Compound; Symmetry; Functional; Result
Zr₂Hf₆N; Fm-3m; DFT (r2SCAN); "unscreened plasma energy of free electrons 4.34 eV; lowest plasmon 17.11 eV; plasmonic quality −ε1/ε2 at 633 nm 0.28; sunlight absorbed by an opaque piece 39 %; daylight through a 10 nm film 25 %; mean interband ε2 from 800 to 2500 nm 37"
Ru₃Ti₂Hf; P4/mmm; DFT (r2SCAN); "unscreened plasma energy of free electrons 4.40 eV; lowest plasmon 10.59 eV; sunlight absorbed by an opaque piece 45 %; daylight through a 10 nm film 12 %; width of hyperbolic range 0.00 eV; mean interband ε2 from 800 to 2500 nm 19"
Zn₂Sc₂Y; Cmcm; DFT (r2SCAN); "unscreened plasma energy of free electrons 2.92 eV; least unscreened plasma energy over polarisations 2.18 eV; lowest plasmon 13.03 eV; sunlight absorbed by an opaque piece 46 %; daylight through a 10 nm film 28 %; width of hyperbolic range 0.00 eV"
GaAu₃Ba₄; Pmm2; DFT (r2SCAN); "unscreened plasma energy of free electrons 2.90 eV; least unscreened plasma energy over polarisations 1.59 eV; lowest plasmon 7.40 eV; plasmonic quality −ε1/ε2 at 633 nm 0.50; sunlight absorbed by an opaque piece 46 %; daylight through a 10 nm film 50 %"
PrOs2; P63/mmc; DFT (r2SCAN); "unscreened plasma energy of free electrons 3.89 eV; least unscreened plasma energy over polarisations 3.76 eV; lowest plasmon 14.77 eV; plasmonic quality −ε1/ε2 at 633 nm 0.13; sunlight absorbed by an opaque piece 36 %; daylight through a 10 nm film 15 %"
AlRh₂Mg; Fm-3m; DFT (r2SCAN); "unscreened plasma energy of free electrons 6.28 eV; lowest plasmon 18.51 eV; plasmonic quality −ε1/ε2 at 633 nm 0.23; sunlight absorbed by an opaque piece 39 %; daylight through a 10 nm film 31 %; mean interband ε2 from 800 to 2500 nm 16"
Zr₆Sb₂As; Amm2; DFT (r2SCAN); "unscreened plasma energy of free electrons 2.22 eV; least unscreened plasma energy over polarisations 2.14 eV; lowest plasmon 17.39 eV; plasmonic quality −ε1/ε2 at 633 nm 0.23; sunlight absorbed by an opaque piece 44 %; daylight through a 10 nm film 27 %"
CoMn; Pm-3m; DFT (r2SCAN); "unscreened plasma energy of free electrons 5.62 eV; lowest plasmon 7.91 eV; sunlight absorbed by an opaque piece 43 %; daylight through a 10 nm film 24 %; mean interband ε2 from 800 to 2500 nm 21"
GaIrRuGe; F-43m; DFT (r2SCAN); "unscreened plasma energy of free electrons 4.37 eV; lowest plasmon 20.94 eV; sunlight absorbed by an opaque piece 44 %; daylight through a 10 nm film 27 %; mean interband ε2 from 800 to 2500 nm 33"
Ir₂RhCo₂Ca₂B₄; Fmmm; DFT (r2SCAN); "unscreened plasma energy of free electrons 3.13 eV; least unscreened plasma energy over polarisations 2.90 eV; lowest plasmon 17.15 eV; sunlight absorbed by an opaque piece 48 %; daylight through a 10 nm film 29 %; width of hyperbolic range 0.00 eV"
Na2Sn3Te6; C2/m; r2SCAN+rVV10; "unscreened plasma energy of free electrons 3.11 eV; least unscreened plasma energy over polarisations 1.85 eV; lowest plasmon 14.47 eV; sunlight absorbed by an opaque piece 65 %; daylight through a 10 nm film 47 %; width of hyperbolic range 0.24 eV"
Ru₃Ta₂; I4/mmm; DFT (r2SCAN); "unscreened plasma energy of free electrons 2.95 eV; least unscreened plasma energy over polarisations 2.09 eV; lowest plasmon 16.24 eV; sunlight absorbed by an opaque piece 43 %; daylight through a 10 nm film 15 %; width of hyperbolic range 0.00 eV"
HfZrSi2; Pmc21; DFT (r2SCAN); "unscreened plasma energy of free electrons 2.87 eV; lowest plasmon 18.45 eV; sunlight absorbed by an opaque piece 45 %; daylight through a 10 nm film 27 %; width of hyperbolic range 0.00 eV; mean interband ε2 from 800 to 2500 nm 40"
Pt₄Pd₃Ge; I4/mmm; DFT (r2SCAN); "unscreened plasma energy of free electrons 3.58 eV; least unscreened plasma energy over polarisations 2.72 eV; lowest plasmon 22.08 eV; plasmonic quality −ε1/ε2 at 633 nm 0.72; sunlight absorbed by an opaque piece 29 %; daylight through a 10 nm film 20 %"
GaPt₅Y₂; I4mm; DFT (r2SCAN); "unscreened plasma energy of free electrons 3.36 eV; lowest plasmon 12.68 eV; plasmonic quality −ε1/ε2 at 633 nm 0.00; sunlight absorbed by an opaque piece 40 %; daylight through a 10 nm film 16 %; width of hyperbolic range 0.00 eV"
Sn₂Au₂Sr; P4/nmm; DFT (r2SCAN); "unscreened plasma energy of free electrons 5.24 eV; least unscreened plasma energy over polarisations 4.44 eV; lowest plasmon 11.90 eV; plasmonic quality −ε1/ε2 at 633 nm 0.40; sunlight absorbed by an opaque piece 37 %; daylight through a 10 nm film 35 %"
AlRh₄Ca₂Si₃; P-4m2; DFT (r2SCAN); "unscreened plasma energy of free electrons 4.18 eV; least unscreened plasma energy over polarisations 3.45 eV; lowest plasmon 17.18 eV; plasmonic quality −ε1/ε2 at 633 nm 0.51; sunlight absorbed by an opaque piece 37 %; daylight through a 10 nm film 33 %"
Lu₂CH₂; P-3m1; DFT (r2SCAN); "unscreened plasma energy of free electrons 1.91 eV; least unscreened plasma energy over polarisations 1.78 eV; lowest plasmon 0.59 eV; interband onset 0.96 eV; width of clear window above plasmon 0.36 eV; sunlight absorbed by an opaque piece 69 %"
HfSc₄P₅; Immm; DFT (r2SCAN); "unscreened plasma energy of free electrons 3.66 eV; least unscreened plasma energy over polarisations 3.10 eV; lowest plasmon 18.20 eV; sunlight absorbed by an opaque piece 58 %; daylight through a 10 nm film 33 %; width of hyperbolic range 0.00 eV"
IrRh₂Y₅; Pbam; DFT (r2SCAN); "unscreened plasma energy of free electrons 2.39 eV; least unscreened plasma energy over polarisations 2.24 eV; lowest plasmon 11.54 eV; sunlight absorbed by an opaque piece 45 %; daylight through a 10 nm film 27 %; width of hyperbolic range 0.00 eV"
SnLa₄Te₂S; Imma; r2SCAN+rVV10; "unscreened plasma energy of free electrons 2.90 eV; least unscreened plasma energy over polarisations 2.73 eV; lowest plasmon 13.26 eV; sunlight absorbed by an opaque piece 63 %; daylight through a 10 nm film 48 %; width of hyperbolic range 0.00 eV"
Al₅CoLa; P4/mmm; DFT (r2SCAN); "unscreened plasma energy of free electrons 4.35 eV; least unscreened plasma energy over polarisations 2.47 eV; lowest plasmon 14.95 eV; sunlight absorbed by an opaque piece 45 %; daylight through a 10 nm film 19 %; width of hyperbolic range 0.00 eV"
YbCuPb; P63/mmc; DFT (r2SCAN); "unscreened plasma energy of free electrons 3.98 eV; least unscreened plasma energy over polarisations 3.17 eV; lowest plasmon 8.53 eV; plasmonic quality −ε1/ε2 at 633 nm 0.08; sunlight absorbed by an opaque piece 43 %; daylight through a 10 nm film 26 %"
BiSnTi; Fddd; DFT (r2SCAN); "unscreened plasma energy of free electrons 3.16 eV; least unscreened plasma energy over polarisations 2.75 eV; lowest plasmon 15.54 eV; sunlight absorbed by an opaque piece 41 %; daylight through a 10 nm film 19 %; width of hyperbolic range 0.00 eV"
Al₃Mg₄; P6/mmm; DFT (r2SCAN); "unscreened plasma energy of free electrons 8.04 eV; least unscreened plasma energy over polarisations 7.31 eV; lowest plasmon 12.93 eV; plasmonic quality −ε1/ε2 at 633 nm 2.3; sunlight absorbed by an opaque piece 12 %; daylight through a 10 nm film 19 %"
SrMg5Sn2; Immm; DFT (r2SCAN); "unscreened plasma energy of free electrons 2.59 eV; least unscreened plasma energy over polarisations 2.27 eV; lowest plasmon 11.70 eV; sunlight absorbed by an opaque piece 43 %; daylight through a 10 nm film 15 %; width of hyperbolic range 0.00 eV"
Y₈SiSe₃S₃; R-3m; DFT (r2SCAN); "unscreened plasma energy of free electrons 2.59 eV; least unscreened plasma energy over polarisations 2.13 eV; lowest plasmon 16.74 eV; plasmonic quality −ε1/ε2 at 633 nm 0.27; sunlight absorbed by an opaque piece 49 %; daylight through a 10 nm film 56 %"
Pt₂Sc₂Si; C2/c; DFT (r2SCAN); "unscreened plasma energy of free electrons 2.36 eV; least unscreened plasma energy over polarisations 1.83 eV; lowest plasmon 14.57 eV; plasmonic quality −ε1/ε2 at 633 nm 0.05; sunlight absorbed by an opaque piece 45 %; daylight through a 10 nm film 30 %"
Bi₃Au₂Sr₂; C2/m; r2SCAN+rVV10; "unscreened plasma energy of free electrons 3.58 eV; least unscreened plasma energy over polarisations 2.43 eV; lowest plasmon 11.07 eV; plasmonic quality −ε1/ε2 at 633 nm 0.26; sunlight absorbed by an opaque piece 42 %; daylight through a 10 nm film 29 %"
Ba2NdIrO6; Fm-3m; DFT (r2SCAN); "unscreened plasma energy of free electrons 1.92 eV; lowest plasmon 0.96 eV; width of clear window above plasmon 1.49 eV; sunlight absorbed by an opaque piece 79 %; daylight through a 10 nm film 85 %; mean interband ε2 from 800 to 2500 nm 0.21"
SnNi₄Ca₂Sb₃; P-4m2; DFT (r2SCAN); "unscreened plasma energy of free electrons 4.57 eV; least unscreened plasma energy over polarisations 3.89 eV; lowest plasmon 14.56 eV; plasmonic quality −ε1/ε2 at 633 nm 0.27; sunlight absorbed by an opaque piece 44 %; daylight through a 10 nm film 46 %"
Ti2MoC2; C2/m; DFT (r2SCAN); "unscreened plasma energy of free electrons 3.53 eV; least unscreened plasma energy over polarisations 3.13 eV; lowest plasmon 22.56 eV; sunlight absorbed by an opaque piece 45 %; daylight through a 10 nm film 28 %; width of hyperbolic range 0.00 eV"